DFT results

In2Al4AsSb5 [P3m1] | DFT (r2SCAN) | E_form -0.3 eV/atom